DFT results

Calculations on B3N4Sb in Cm with GFN1-xTB (tight binding) yield a conventional cell volume of 148.4 Å³, a number of formula units Z of 2 and a volume per atom of 9.278 Å³.
With PET-OMAD-S (machine-learned potential), we obtain for AsLa4Sb3 in Pm-3m a conventional cell volume of 264.4 Å³ and a number of formula units Z of 1.
With DFT-r2SCAN, we obtain for Hf6Zn6N in Fd-3m a conventional cell volume of 1686 Å³ and a number of formula units Z of 8.
Calculations on Ga2Ni4ScZr in Amm2 with PET-OMat-S (machine-learned potential) yield a conventional cell volume (16 atoms) of 233.7 Å³.
Calculations on Rb2PtF8 in C2/m with DFT-r2SCAN yield a conventional cell volume (22 atoms) of 444.8 Å³ and a volume per atom of 20.22 Å³.
With PET-OMAD-S (machine-learned potential), we obtain for Cu6GaPb in Pmm2 a conventional cell volume of 107.6 Å³ and a number of formula units Z of 1.
Calculations on BiKRb2 in P6_3/mmc with r2SCAN+rVV10 yield a conventional cell volume of 383.6 Å³, a number of atoms in the cell of 8 and a volume per atom of 47.95 Å³.
With DFT-r2SCAN, we obtain for Al6NiRu3 in Amm2 a conventional cell volume (Z = 2) of 266.4 Å³.